DFT results

monolayer MoTe2 on Ta(111); r²SCAN+rVV10 with HSE06 band edges (remark: this method failed a lab check: a barrier's change between two contacts, against spectra); Schottky barrier height for electrons 0.652 eV; Schottky barrier height for holes 0.724 eV
ScPt3 contact on 6H-SiC (000-1); r²SCAN with HSE06 band edges (remark: this method failed its lab check); Schottky barrier height for electrons 0.83 eV; Schottky barrier height for holes 2.08 eV
palladium contact on AlGaAs2 (110); r²SCAN with HSE06 band edges (remark: this method failed a lab check: a barrier's change between two contacts on one III–V crystal; this method failed a lab check: a barrier's change between two nitrides or other such compounds on Si or Ge); Schottky barrier height for electrons 1.01 eV; Schottky barrier height for holes 0.728 eV
Cmcm ScSi(111) on P63mc CdSe(11-20); r²SCAN+rVV10 with HSE06 band edges (remark: this method failed a lab check: a barrier's change between two metals on one substrate); Schottky barrier height for electrons -0.11 eV; Schottky barrier height for holes 1.56 eV
lanthanum monotelluride (100) [Fm-3m]/scandium oxide (100) [Ia-3] Schottky contact; r²SCAN+rVV10 with HSE06 band edges (remark: this method failed a lab check: a barrier's change between two metals on one substrate); Schottky barrier height for electrons 0.651 eV; Schottky barrier height for holes 5.03 eV
Mg3La contact on 4H-SiC (000-1); r²SCAN with HSE06 band edges (remark: this method failed its lab check); Schottky barrier height for electrons 1.15 eV; Schottky barrier height for holes 1.99 eV
copper monotelluride (001) [Pmmn]/zinc indium telluride (100) [I-4] Schottky contact; r²SCAN+rVV10 with HSE06 band edges (remark: this method failed a lab check: a barrier's change between two metals on one substrate); Schottky barrier height for electrons 0.408 eV; Schottky barrier height for holes 1.04 eV
chromium (100) [Im-3m]/silver gallium sulfide (101) [I-42d] Schottky contact; r²SCAN+rVV10 with HSE06 band edges (remark: this method failed a lab check: a barrier's change between two metals on one substrate); Schottky barrier height for electrons 0.96 eV; Schottky barrier height for holes 1.31 eV
monolayer WSe2 on Nb(110); r²SCAN+rVV10 with HSE06 band edges (remark: this method failed a lab check: a barrier's change between two contacts, against spectra); Schottky barrier height for electrons 0.731 eV; Schottky barrier height for holes 1.02 eV
cobalt (110) [Fm-3m]/SrAs (10-10) [P-62m] Schottky contact; r²SCAN+rVV10 with HSE06 band edges (remark: this method failed a lab check: a barrier's change between two metals on one substrate); Schottky barrier height for electrons -0.12 eV; Schottky barrier height for holes 0.69 eV
SrGa4 (103) [I4/mmm]/AlInN2 (110) [Pmc2_1] [wurtzite (10-10)] Schottky contact; r²SCAN+rVV10 with HSE06 band edges (remark: this method failed a lab check: a barrier's change between two metals on one substrate); Schottky barrier height for electrons 0.27 eV; Schottky barrier height for holes 2.24 eV
potassium contact on SiGe (001); r²SCAN with HSE06 band edges; Schottky barrier height for electrons 0.924 eV; Schottky barrier height for holes 0.110 eV